Simulation summary

At the PET-OMat-S (machine-learned potential) level, ordered YCoSi0.75Ge0.25 in #107 shows a conventional cell volume of 422.7 Å³ and a number of atoms in the cell of 24.
At the r2SCAN meta-GGA level, C2Ti3Zn MAX phase shows a cell volume (12 atoms) of 150.7 Å³.
At the r2SCAN meta-GGA level, LiMgIrH6 in P-43m shows a unit cell volume (36 atoms) of 292.3 Å³.
At the GGA-PBEsol level, Mo5Si in #65 shows a unit cell volume of 177.3 Å³ and a number of formula units Z of 2.
According to optPBE-vdW, AgGaZr in #194 has a volume of the unit cell of 112.2 Å³, a number of atoms in the cell of 6 and a volume per atom of 18.71 Å³.
At the GGA-PBE level, N2PtTi in #166 shows a volume of the conventional unit cell (hexagonal axes) of 127.8 Å³ and a number of atoms in the cell of 12.
According to PBE+D3, HgPbSSe in #25 has a cell volume V of 104.1 Å³, a number of formula units Z of 1 and a volume per atom of 26.04 Å³.
At the r2SCAN meta-GGA level, Ca4P4Si in #218 shows a unit-cell volume of 1668 Å³ and a number of formula units Z of 8.
According to r2SCAN+rVV10, CsHg2InBr4 in P1 has a cell volume of 286.1 Å³, a number of atoms in the cell of 8 and a volume per atom of 35.76 Å³.
At the r2SCAN meta-GGA level, B2Cr5Si in #140 shows a unit cell volume (32 atoms) of 334.1 Å³.
At the GGA-PBEsol level, CuFe2Rh3 in #164 shows a volume of the unit cell of 153.5 Å³ and a number of atoms in the cell of 12.
At the GGA-PBEsol level, MgZn2SbAs in C2/m shows a unit cell volume (Z = 4) of 418.7 Å³.
At the r2SCAN meta-GGA level, NiSiZr4 in #124 shows a volume of the conventional unit cell of 227.8 Å³, a number of formula units Z of 2 and a volume per atom of 18.98 Å³.
According to r2SCAN meta-GGA, CaGe3La in #63 has a volume of the conventional unit cell (Z = 4) of 488.2 Å³.
According to GGA-PBEsol, NiO6PtSr2 in #148 has a unit cell volume (hexagonal axes, Z = 3) of 348.0 Å³.
At the r2SCAN+D3(BJ) level, BaPbI in R-3m shows a conventional cell volume (hexagonal axes) of 787.2 Å³ and a number of formula units Z of 6.